Calculated properties

## Mo3Tl2As3 (P-6m2)
a learned potential, quasi-harmonic to first order, on a structure that the potential relaxed and DFT didn't results
αL (directional avg., 300 K, ML potential): 17.7 10⁻⁶/K
MLIP-predicted mode-averaged Gruneisen parameter at T = 300 K: 1.21
MLIP-predicted isochoric thermal pressure coefficient at 300 K: 2.14 MPa/K
a-axis CTE at 300 K (MLIP): 22.3 10⁻⁶/K
b-axis CTE at 300 K (ML potential): 22.3 10⁻⁶/K
axial thermal expansivity (1/c)(dc/dT) at 300 K from an ML potential: 8.5 10⁻⁶/K

## lunar caustic (R3c, no. 161)
the Bethe-Salpeter equation (on r²SCAN's bands) results
lowest singlet exciton binding energy from the Bethe–Salpeter equation: 1.500 eV
first bright exciton energy above S1: 474 meV
total oscillator strength of the lowest bright exciton: 0.14 per nm³
ΔEST: 326.3 meV

## Ta4Co2O13 (C2/m, no. 12)
r²SCAN+U results
net magnetic moment μ: 0.00 Bohr magnetons per atom

## iron thiogermanate (I-42m, no. 121)
r2SCAN results
E_form: -0.48 eV per atom

## RuWHfC (P-6m2, no. 187)
PET-MAD-S 1.6 (machine-learned potential) results
K0: 246 GPa

## AlGa2Zr (Fm-3m, no. 225)
SevenNet-l3i5 (machine-learned potential) results
remark: doubtful: the cell is unstable against strain in DFT
elastic stiffness coefficient c11: 23.61 GPa
elastic stiffness coefficient c12: 95.44 GPa
elastic stiffness coefficient c44: -31.22 GPa

## NbTaNa2O6 (C2, no. 5), Hg_Na (site 2 of 2), 25% Hg substitution
PBE results
total spin moment per cell: 1 μB
max. atomic spin moment ms: 0.327 μB

## CuScTeS (P21/m)
r2SCAN results
E_form: -1.21 eV per atom

## MoFeMn2O6 (P1, no. 1)
r²SCAN+U results
energy advantage of parallel spin alignment over the best alternative arrangement: -101.4 meV per magnetic atom

## dysprosium oxide telluride (I4/mmm, no. 139)
MS2 results
density of states N(E) averaged over approximately EF ± 0.2 eV: 0.810 states/eV per atom
spin polarisation in the vicinity of the Fermi level: -71.22 %
max. atomic spin moment ms: 4.738 μB

## HgRb2Br4 (P21, no. 4)
r²SCAN+rVV10 results
V/N: 36.7 Å^3/atom

## ZnLi2F4 (Cmmm, no. 65)
HSE06 results
calculated energy band gap: 7.62 eV